cadmium metasilicate (CdSiO3) in R-3
functional: hybrid DFT (HSE06)
volume of the conventional unit cell (hexagonal axes): 309.6 Å³
number of atoms in the cell: 30

GaIn3Te4 in R3m
functional: MACE-MPA-0+D3(BJ) (machine-learned potential)
unit cell volume (hexagonal axes, 24 atoms): 812.0 Å³

MoTeSe in P63mc
functional: optB86b-vdW
unit cell volume (6 atoms): 136.6 Å³
volume per atom: 22.76 Å³

Ca10N4Se3S in P1
functional: DFT (r2SCAN)
volume of the conventional unit cell: 387.5 Å³
number of atoms in the cell: 18

CuAuHgSiSe4 in I-4
functional: DFT-PBEsol
volume of the unit cell: 374.4 Å³
number of formula units Z: 2

HgBeGeSe4 in I-4
functional: hybrid DFT (HSE06)
unit cell volume: 339.9 Å³
number of formula units Z: 2

TiSnC2 in R-3m
functional: PET-OMat-S (machine-learned potential)
unit cell volume (hexagonal axes): 143.5 Å³
number of atoms in the cell: 12
volume per atom: 11.96 Å³

rutile GeO2 in P42/mnm
functional: DFT (LDA)
unit cell volume (Z = 2): 54.46 Å³